Calculated properties

According to r²SCAN, a (110)-oriented surface of TiIr4Zn3 in #229 (remark: on the TiIr2Zn side of (110), next to Ir) has a r2SCAN E_act for surface dissociation of CH4 (gas-phase initial state) of 0.56 eV, a dissociation barrier of adsorbed CH4 (r2SCAN) of 0.68 eV and a r2SCAN TS energy for CH4 dissociation relative to the gas-phase molecule and clean surface of 0.56 eV.